Computed values

Q: What does rev-vdW-DF2 give for monoclinic GaIn₃Se₃S [Cm]?
A: The conventional cell volume is 444.9 Å³ and the number of formula units Z is 2.

Task: estimate the r²SCAN result for hexagonal SnKAs [P6₃mc].
Answer: conventional cell volume 189.8 Å³ and number of atoms in the cell 6

Task: estimate the r²SCAN result for cubic calcium gallate [Fd-3m].
Answer: conventional cell volume 661.5 Å³ and number of atoms in the cell 56

Task: estimate the r²SCAN+rVV10 result for triclinic CuOHBr [P-1].
Answer: conventional cell volume 114.2 Å³ and number of atoms in the cell 8

Task: estimate the r²SCAN result for orthorhombic Sr₂FeC₂N₂ [Amm2].
Answer: conventional cell volume (Z = 2) 219.4 Å³ and volume per atom 15.67 Å³

Q: What does r²SCAN+U give for monoclinic Ni₁₂Mg₁₁CuO₂₄ [C2/m]?
A: The conventional cell volume (Z = 2) is 882.2 Å³.

Task: estimate the rev-vdW-DF2 result for trigonal Al₂ZnGeO₆ [P-3m1].
Answer: conventional cell volume (10 atoms) 107.6 Å³

Task: estimate the rMS-RPBEl result for trigonal W₅Ta₄ [P-3m1].
Answer: conventional cell volume (Z = 1) 148.8 Å³ and volume per atom 16.53 Å³

Task: estimate the r²SCAN result for LuNi2Si3 [I4/mmm].
Answer: conventional cell volume 348.2 Å³ and number of atoms in the cell 24

Q: What does PET-MAD-S 1.6 (machine-learned potential) give for hcp Fe [P63/mmc]?
A: The conventional cell volume is 19.67 Å³ and the number of atoms in the cell is 2.

Task: estimate the PBE+D3(BJ) result for α-platinum(IV) oxide [P-3m1].
Answer: conventional cell volume (3 atoms) 35.49 Å³

Task: estimate the GGA-PBEsol result for tetragonal PdPt₆Fe [I4/mmm].
Answer: conventional cell volume (Z = 2) 233.4 Å³ and volume per atom 14.59 Å³

Q: What does r²SCAN give for Cd2SnSF4 [R-3m]?
A: The conventional cell volume (hexagonal axes, 24 atoms) is 385.9 Å³.

Task: estimate the LDA result for cubic CdAg₂Zr [Fm-3m].
Answer: conventional cell volume 284.1 Å³ and number of formula units Z 4

Task: estimate the GGA-PBEsol result for MnCo2Pd5 [Cmmm].
Answer: conventional cell volume (Z = 2) 216.3 Å³

Task: estimate the r²SCAN+rVV10 result for tetragonal TlRb₂CsAt₄ [P4/mmm].
Answer: conventional cell volume 355.4 Å³ and number of formula units Z 1

Q: What does PET-OMat-S (machine-learned potential) give for trigonal titania [P3₂21]?
A: The conventional cell volume is 182.1 Å³ and the number of atoms in the cell is 9.

Task: estimate the r²SCAN result for monoclinic GaCsSe₃ [Cc].
Answer: conventional cell volume (Z = 4) 683.3 Å³

Q: What does GGA-PBE give for hexagonal La₂BeAs₂Te [P-6m2]?
A: The conventional cell volume is 204.9 Å³ and the number of formula units Z is 1.

Task: estimate the r²SCAN result for Ni5PtB6 [Cm].
Answer: conventional cell volume (24 atoms) 220.7 Å³

Q: What does GGA-PBEsol give for trigonal Al₂InSbAs₂ [P3m1]?
A: The conventional cell volume (6 atoms) is 160.5 Å³.

Task: estimate the GFN1-xTB (tight binding) result for trigonal Ge₃Sn [P3m1].
Answer: conventional cell volume 209.9 Å³, number of formula units Z 2 and volume per atom 26.24 Å³

Task: estimate the EAM (force field) result for FePt2Ni9 [Cmmm].
Answer: conventional cell volume 269.5 Å³ and number of formula units Z 2

Task: estimate the GGA-PBE result for orthorhombic InCa₂N [Cmcm].
Answer: conventional cell volume 359.2 Å³ and number of atoms in the cell 16

Task: estimate the r²SCAN result for NaUO3 [Pnma].
Answer: conventional cell volume 281.6 Å³ and number of atoms in the cell 20

Task: estimate the r²SCAN result for orthorhombic SnIn₅Np₂ [Pbam].
Answer: conventional cell volume (16 atoms) 404.8 Å³

Q: What does r²SCAN give for orthorhombic TaCuS₃ [Pnma]?
A: The conventional cell volume is 398.0 Å³ and the number of atoms in the cell is 20.

Q: What does r²SCAN give for rhombohedral TlBO₃ [R-3c]?
A: The conventional cell volume (hexagonal axes, 30 atoms) is 346.8 Å³ and the volume per atom is 11.56 Å³.

Task: estimate the MACE-MPA-0 (machine-learned potential) result for rhombohedral GaCdSbS [R3m].
Answer: conventional cell volume (hexagonal axes) 337.0 Å³ and number of formula units Z 3

Task: estimate the GFN1-xTB (tight binding) result for rock-salt TiC [Fm-3m].
Answer: conventional cell volume (8 atoms) 78.38 Å³

Task: estimate the HSEsol result for orthorhombic AgSr₃HBrF₃ [Imm2].
Answer: conventional cell volume 364.7 Å³ and number of formula units Z 2

Q: What does r²SCAN+rVV10 give for TlTaBr6 [C2/c]?
A: The conventional cell volume is 1030 Å³, the number of formula units Z is 4 and the volume per atom is 32.20 Å³.